Calculations on rhombohedral Dy3NpRb3S8 in R-3m with r²SCAN+rVV10 yield an electrons per atom (filled shells, S 3p) of 4.8 and a band centre from the valence band top (filled shells, S 3p) of -1.82 eV.